Calculated properties

Crystal  Space group  Functional  Cross-section at the first peak of the B K edge by the Bethe-Salpeter equation [Mb]
LiCdBO₃  P-1  the Bethe-Salpeter equation for an X-ray absorption spectrum (on r²SCAN's bands)  8.80